Simulation summary

C7H6ClFN2S [P-1] / HSE06 / calculated band gap 4.3 eV
sodium silver scandium fluoride Na2AgScF6 [R3] / r2SCAN shifted to the HSE06 gap / E_onset (direct absorption, α = 1/μm) 6.16 eV / calculated energy difference ΔE (absorption onset minus band gap) 0.93 eV / E_onset (direct absorption, α = 10/μm) 6.91 eV / α at 589 nm (direct transitions only) 0.00 per μm / limiting efficiency of a 0.5-micrometre-thick solar cell based on the direct absorption spectrum 0.0 %
C6H14N4S2 [P-1] / r2SCAN+rVV10 / rigidity modulus 5.5 GPa / tensile modulus 14.3 GPa / ν 0.31 / theoretical density 1.32 g/cm³ / bulk modulus under hydrostatic loading 11.7 GPa / universal elastic anisotropy index 1.7
LuCoO3 perovskite [Pnma] / r2SCAN + spin-orbit coupling / VB spin splitting 0.00 meV / spin-splitting parameter α of the valence band 0.00 eV Å / spin-splitting energy ΔE (CB) 0.00 meV / conduction-band spin-splitting constant α 0.00 eV Å
Nb8Co2PdSb4 [I-42m] / r²SCAN / main component Vzz of the EFG tensor at Nb 6.46 ×10²¹ V/m² / niobium electric field gradient (EFG) asymmetry parameter 0.68 / Nb quadrupolar coupling constant CQ (absolute value) 50.0 MHz / max. NQR freq. (Nb) 8.01 MHz / main component Vzz of the EFG tensor at Co 0.88 ×10²¹ V/m² / cobalt electric field gradient (EFG) asymmetry parameter 0.72
film of HfSe2(0001) (P-3m1) on Ta3N5(001) (Cmcm) / r2SCAN+rVV10 / W_sep 0.46 J/m2 / shortest nearest-neighbour distance across the interface 2.95 angstrom / interface dipole potential -0.01 eV
zirconium titanium tin telluride ZrTi2SnTe8 [P2] / LDA / mean density of states in a window of roughly ±0.4 eV centred on EF 0.494 states/eV per atom
Ti2IrPd intermetallic [Fm-3m] / r²SCAN / unscreened Drude plasma energy 4.70 eV / lowest plasmon energy ħω_pl 11.44 eV / solar absorptance of an opaque sample 43 % / luminous transmittance of a 10 nm thick film 39 % / average imaginary part of the interband relative permittivity (800–2500 nm) 43
AgAl(Te0.104S0.896)2 [I-42d], configurationally random alloy / r2SCAN+rVV10 / formation energy from the elements -0.8 eV atom⁻¹
calcium lanthanum silver silicide CaLaAg4Si4 [P4/mmm] / r²SCAN / bulk modulus K 91 GPa
sodium lithium bismuth chloride Na2LiBiCl6 [R3] / r2SCAN+rVV10 / E(VB) − E(VB−1) 0.56 eV
FeInGaF6 [C2] / HSE06 / high-frequency relative permittivity 2.45 / n 1.57 / optical anisotropy Δn 0.006 / electronic zero-frequency reflectivity R(0) 0.049 / high-frequency polarizability α∞ 11.4 Å³ per formula unit